Crystal; Space group; Case; Method; Remark; Result; measured
Sr4GaRuO8; Cmmm, No. 65; at T = 600 K; r²SCAN; -; "κ_lat (a axis) 2.6 W/m-K; lattice thermal conductivity κl in the b direction 2.2 W/m-K; lattice thermal conductivity κl in the c direction 2.6 W/m-K"; -
VTiMoS6; P3m1; -; HSEsol; -; largest atomic spin magnetic moment 1.116 μ_B; -
LaRh6Si4; P-6m2, No. 187; -; phonons alone in r2SCAN, at 300 K; -; "electronic mean free path ℓ at room temperature from r²SCAN, with any spin–orbit coupling correction included 10.4 nm; resistivity due to electron-phonon scattering at room temperature 21.48 μΩ cm"; -
Pb2MnTeO6; Fm-3m; -; r2SCAN+U shifted to the HSE06 gap; -; "n(0) 2.31; ion-clamped dielectric constant 5.36; refractive index at a wavelength of 589 nm 2.41; photon energy at which the direct absorption coefficient reaches 1 μm⁻¹ 3.42 eV; theoretical absorption onset energy minus bandgap 1.00 eV; photon energy at which the direct absorption coefficient reaches 10 μm⁻¹ 4.10 eV"; -
tetragonal InGaSb2 (100) [zincblende (110)]/hexagonal MoSe2 (0001) heterostructure; -; -; r2SCAN+rVV10 with HSE06 band edges; -; "VBM of InGaSb2 relative to MoSe2 0.84 eV; CBM of InGaSb2 relative to MoSe2 -0.45 eV"; -
Ti4Ru5Ga; P4/mmm, No. 123; -; r²SCAN; -; "modulus of elasticity in shear 115 GPa; elastic modulus (E) 296 GPa; negative ratio of transverse to axial strain 0.29; ρ_calc 8.94 g cm⁻³; bulk modulus B 230 GPa; AU 0.28"; -
amorphous Zn66W18Mg9Ga7 oxide; -; -; r2SCAN+rVV10; a learned potential made the glass; "harmonic vibrational heat capacity per unit mass at 100 K 0.207 kJ/(kg K); harmonic vibrational heat capacity per unit mass at 150 K 0.292 kJ/(kg K); harmonic vibrational heat capacity per unit mass at 200 K 0.355 kJ/(kg K); harmonic vibrational heat capacity per unit mass at 250 K 0.402 kJ/(kg K); harmonic vibrational heat capacity per unit mass at room temperature 0.437 kJ/(kg K); harmonic vibrational heat capacity per unit mass at 400 K 0.482 kJ/(kg K)"; -
KSn4(PO4)3; R3c, No. 161; -; r²SCAN; without LO-TO splitting; maximum zone-center phonon frequency (no LO-TO splitting) 1083 1/cm; -
amorphous 63HfO2–22ZrO2–15TiO2 (mol%); -; -; r2SCAN+rVV10; a learned potential made the glass; "volumetric mass density 7.885 g cm⁻³; elastic modulus (E) 151.937 GPa; cation coordination number (mean) 6.400; average bond length 2.095 angstrom; per-atom formation energy -3.659 eV/atom"; -
CsNa2VO4; I-42m, No. 121; -; r²SCAN; -; "density of states effective mass for electrons 2.0 m0; NC (300 K) 6.9e+19 cm^-3; CB1–CB2 separation 0.32 eV; hole effective mass mp* 2.5 m0; valence-band density-of-states effective mass 11 m0; Nv at room temperature 9.2e+20 cm^-3"; -
ZnIn2Cl4; P21/m, No. 11; -; r2SCAN+rVV10; -; "Zn-site Vzz -0.94 ×10²¹ V/m²; asymmetry parameter η of the Zn EFG tensor 0.30; size of the Zn NMR quadrupolar coupling CQ 2.77 MHz; Zn NQR frequency ν_NQR (highest line) 0.816 MHz"; -
WC-type molybdenum monocarbide; -; -1% strain applied along the [1-100] axis; BEEF-vdW; -; "DOS within ~0.2 eV of EF 0.217 states/eV per atom; mean Fermi velocity ⟨vF⟩ 5.487 10⁵ m/s; E(ε) − E(0) 1.896 meV per atom; uniaxial stress σ (positive in tension) -5.679 GPa"; -
amorphous Zn79Mg21 oxide; -; -; r2SCAN+rVV10; a learned potential made the glass; "volumetric mass density 4.973 g cm⁻³; elastic modulus (E) 91.701 GPa; cation coordination number (mean) 4.103; average bond length 1.981 angstrom; per-atom formation energy -1.786 eV/atom"; -
EuSn; Cmcm, No. 63; -; r²SCAN; -; "Eu-site Vzz -3.23 ×10²¹ V/m²; asymmetry parameter η of the Eu EFG tensor 0.08; size of the Eu NMR quadrupolar coupling CQ 70.6 MHz; Eu NQR frequency ν_NQR (highest line) 21.2 MHz; Sn-site Vzz -17.3 ×10²¹ V/m²; asymmetry parameter η of the Sn EFG tensor 0.51"; -
Sr5CaAl2O8F2; Fmm2; Ca vacancy; r2SCAN with HSE06 band edges; -; "ZPL of the conduction-band-to-defect transition (initial charge state -1) 4.52 eV; lattice relaxation energy for electron capture by the -1 charge state 1.39 eV; mean phonon energy ħω for electron capture at q = -1 54 meV; lower bound on the HR factor for electron capture at charge -1 25.7; classical barrier height Eb for radiationless electron capture at defect charge -1 1.77 eV; peak photon energy emitted if electron capture by the -1 charge state is radiative 3.13 eV"; -
ZnBeTe2; Pmn21; Be vacancy, in the growth that favours it most; r2SCAN+rVV10 with HSE06 band edges; further charges may be stable; formation energy (EF = Eg/2) -0.04 eV; -
Tl3AsSe3 (thallium arsenic selenide); R3m, No. 160; at the r2SCAN+rVV10 geometry; an optimally tuned hybrid with spin-orbit coupling; -; theoretical band gap 0.97 eV; band gap 1.3 eV
Sm(NH2SO3)3·2H2O; P-1, No. 2; -; r2SCAN+rVV10; -; "valence-band density-of-states effective mass 12 m0; Nv at room temperature 1.1e+21 cm^-3; energy separation between the two highest valence bands 0.00 eV"; -
Y5Bi3S; P63/mcm; -; r2SCAN+rVV10; -; "⟨q_Bader⟩(Y) 1.45 e; ⟨q_Bader⟩(Bi) -1.91 e; ⟨q_Bader⟩(S) -1.54 e"; -
Ba3HfSn2O9; P-3m1; holes; HSE06 + spin-orbit coupling; -; "peak relaxation-time-normalized power factor at room temperature 32 ×10¹⁰ W/(m K² s); peak relaxation-time-normalized power factor at 600 K 51 ×10¹⁰ W/(m K² s); peak relaxation-time-normalized power factor at 900 K 61 ×10¹⁰ W/(m K² s)"; -
CsW3Cl9; P-3, No. 147; -; r2SCAN+U+rVV10; -; "rms displacement of Cs along c at 298 K 0.170 angstrom; Cs RMS displacement ⊥ c at 298 K 0.149 angstrom; rms displacement of W along c at 298 K 0.106 angstrom; W RMS displacement ⊥ c at 298 K 0.110 angstrom; rms displacement of Cl along c at 298 K 0.134 angstrom; Cl RMS displacement ⊥ c at 298 K 0.136 angstrom"; -
LiTlCl4; P-42c, No. 112; -; r2SCAN+rVV10 shifted to the HSE06 gap; -; "n(0) 1.83; ion-clamped dielectric constant 3.35; refractive index at a wavelength of 589 nm 1.89; long-wavelength Δn 0.006; 589 nm birefringence 0.005; Vd 17"; -
amorphous Si0.67Al0.33O0.937N0.599; -; -; r2SCAN+rVV10; "a learned potential made the glass; this method failed its lab check; its conductivities tend to be low"; thermal conductivity at 600 K from Allen-Feldman theory 1.52 W/m-K; -
Ni7In2GaAs2; C2/m, No. 12; -; r²SCAN; -; "partial DOS of Ni 3d states at EF per eV and Ni atom 0.36; partial DOS of In 5s states at EF per eV and In atom 0.13; partial DOS of In 5p states at EF per eV and In atom 0.26; partial DOS of Ga 4s states at EF per eV and Ga atom 0.039; partial DOS of Ga 4p states at EF per eV and Ga atom 0.13; partial DOS of As 4s states at EF per eV and As atom 0.042"; -